Calculated properties

Task: estimate the r2SCAN result for Th2Zn17-type Pr2Fe17 (space group R-3m).
Answer: permittivity at 633 nm (ε1) 0.06 and permittivity at 633 nm (ε2) 21

Q: What does r2SCAN+U give for Cu5Al3F24 (space group C2/m) (remark: the magnetic order is undecided)?
A: The net magnetic moment is 0.06 μB per atom.

Q: What does HSE06 give for Ba2ThUS6 (space group P21/c)?
A: The calculated least direct gap is 2.61 eV.

Task: estimate the r2SCAN+rVV10 result for orthorhombic Bi2Te3 (bismuth telluride) (space group Pnma, #62).
Answer: exfoliation energy 16.5 meV/Å², exfoliation energy 88 meV/atom and exfoliation energy without relaxing the layer 28.8 meV/Å²

Task: estimate the r2SCAN+U+rVV10 result for trigonal cesium lead manganese chloride (Cs3PbMn2Cl9) (space group P-3m1, #164).
Answer: net magnetic moment 0.00 μB per atom

Q: What does r2SCAN + spin-orbit coupling give for hole carriers in orthorhombic BaNb2O6 (barium metaniobate) (space group Pmma, #51)?
A: The highest power factor over relaxation time (300 K) is 17 ×10¹⁰ W/(m K² s), the highest power factor over relaxation time (600 K) is 30 ×10¹⁰ W/(m K² s) and the highest power factor over relaxation time (900 K) is 40 ×10¹⁰ W/(m K² s).

Task: estimate the MACE-MPA-0 (machine-learned potential) result for a Ni substitutional on Co (Ni_Co) in orthorhombic Co-Ga compound CoGa2 (space group Fddd, #70) (1 in every 12 substituted).
Answer: substitution energy -0.20 eV

Task: estimate the HSE06 result for rhombohedral Zn3InAlSe5S (space group R3, #146).
Answer: calculated band gap 2.40 eV

Q: What does r2SCAN+rVV10 with HSE06 band edges give for B2 TbMg (100) deposited on orthorhombic YCuS2 (101) (remark: this method failed a lab check: a barrier's change between two metals on one substrate; 4f levels left out)?
A: The electron barrier is 0.357 eV and the hole barrier is 2.29 eV.

Task: estimate the r2SCAN result for CuInS2 (space group P3m1).
Answer: bulk over shear modulus 3.19, longitudinal sound speed 4.51 km/s, transverse sound speed 2.12 km/s, mean sound speed 2.39 km/s, Debye temperature 256 K and minimum lattice thermal conductivity 0.63 W/(m K)
In the lab, CuInS2 (I-42d) shows a Debye temperature of 264 K (bulk).

Task: estimate the strained cells' stresses (r2SCAN) result for kesterite-type Ag2ZnGeS4.
Answer: longitudinal modulus, as AMSET was given it 90 GPa

Q: What does r2SCAN give for an Al substitutional on Hg (Al_Hg) in orthorhombic HgZn2S2Te (space group Imm2, #44) (1 in every 5 substituted)?
A: The lattice constant a is 4.043 Å, the lattice constant b is 12.49 Å, the lattice constant c is 5.716 Å, the mean distance from the doped site to its 4 nearest neighbours is 2.472 Å and the change in volume per atom is -0.457 %.